Calculated properties

Q: What does GGA-PBEsol give for CsRbPb2Br6 in P4/mmm?
A: The orientationally averaged effective hole mass (harmonic average) is 0.135 m_e.

Task: estimate the GGA-PBEsol result for PbHfGe2O8 in #12.
Answer: orientationally averaged effective hole mass (harmonic average) 1.653 m_e, modulus of rigidity (Hill average) 93.94 GPa, isotropic Young's modulus in the Voigt–Reuss–Hill (VRH) scheme 243.9 GPa, Poisson's ratio (Voigt–Reuss–Hill average) 0.298 and aggregate compressional wave velocity VP 6.372 km/s

Q: What does r²SCAN give for Ga2Y2Sc3N7 in #160 (at 12 GPa)?
A: The orientationally averaged effective hole mass (harmonic average) is 0.610 m_e.

Q: What does SCAN give for MgCdZn2O4 in R3m (+2% biaxial strain in the (11-20) plane)?
A: The orientationally averaged effective hole mass (harmonic average) is 0.681 m_e.

Task: estimate the r²SCAN result for FeAl3Ba2O8 in #143 (remark: doubtful).
Answer: orientationally averaged effective hole mass (harmonic average) 2.383 m_e

Task: estimate the PBEsol+D3(BJ) result for RbCsS in #166 (remark: doubtful).
Answer: orientationally averaged effective hole mass (harmonic average) 2.203 m_e

Q: What does AM05 give for Al5NP4 in R3m?
A: The orientationally averaged effective hole mass (harmonic average) is 0.387 m_e.

Task: estimate the mTASK result for YAcNa2Se4 in #10.
Answer: orientationally averaged effective hole mass (harmonic average) 0.836 m_e